Calculations on Ga2Al3N5 in I4/mmm with optPBE-vdW yield a conventional cell volume of 180.2 Å³, a number of atoms in the cell of 20 and a volume per atom of 9.012 Å³.

Calculations on cubic Ba3MgO in Pm-3m, No. 221 with PBEsol yield a conventional cell volume of 166.1 Å³ and a number of atoms in the cell of 5.

With LDA, we obtain for cubic MnZn in Pm-3m, No. 221 a conventional cell volume (2 atoms) of 24.06 Å³ and a volume per atom of 12.03 Å³.

With rev-vdW-DF2, we obtain for hexagonal VMoTe4 in P-6m2, No. 187 a conventional cell volume of 151.1 Å³, a number of formula units Z of 1 and a volume per atom of 25.18 Å³.

With LDA, we obtain for willemite-II silicon nitride a conventional cell volume of 264.1 Å³, a number of atoms in the cell of 28 and a volume per atom of 9.431 Å³.

Calculations on tetragonal TiPd in P4/mmm, No. 123 with PBEsol yield a conventional cell volume (Z = 1) of 30.55 Å³ and a volume per atom of 15.28 Å³.

With PBEsol, we obtain for monoclinic zirconium disilicide in P21/m, No. 11 a conventional cell volume (6 atoms) of 97.83 Å³.

Calculations on rhombohedral Y2Fe17C3 in R-3m, No. 166 with PET-OMat-S (machine-learned potential) yield a conventional cell volume (hexagonal axes) of 803.4 Å³ and a number of atoms in the cell of 66.

Calculations on CuAu-ordered Al0.5Ga0.5N with LDA yield a conventional cell volume of 42.55 Å³ and a number of atoms in the cell of 4.

With r2SCAN, we obtain for monoclinic Ba2AlGa3Se8 in Pm, No. 6 a conventional cell volume of 411.1 Å³ and a number of formula units Z of 1.

With PBEsol, we obtain for SrAg5 in F-43m a conventional cell volume (Z = 4) of 481.3 Å³ and a volume per atom of 20.06 Å³.

Calculations on rhombohedral K3Au3P2 in R-3m, No. 166 with r2SCAN yield a conventional cell volume (hexagonal axes, 24 atoms) of 644.4 Å³ and a volume per atom of 26.85 Å³.